Compound  Symmetry  Method  Result
Sc6FeSe2  P-62m  PET-OMat-S (machine-learned potential)  unit cell volume (Z = 1) 177.8 Å³; volume per atom 19.76 Å³
CuFeSb  P4/nmm  hybrid DFT (HSE06)  unit cell volume 98.58 Å³; number of atoms in the cell 6
trigonal Mg2Hg2SeTe3  P3m1  DFT (r2SCAN)  unit cell volume 265.3 Å³; number of formula units Z 1
tetragonal Ni3S2 (nickel subsulfide)  P-421m  DFT (r2SCAN)  unit cell volume (10 atoms) 133.4 Å³
spinel MnV2O4  -  DFT (r2SCAN)  unit cell volume (Z = 8) 608.2 Å³
cubic NaTl2IrF6  Fm-3m  DFT (r2SCAN)  unit cell volume (Z = 4) 618.0 Å³
cubic Cr4GeSe8  F-43m  DFT (r2SCAN)  unit cell volume 1153 Å³; number of atoms in the cell 52
rhombohedral Al7As5Sb2  R3m  DFT (r2SCAN)  unit cell volume (hexagonal axes) 1037 Å³; number of formula units Z 3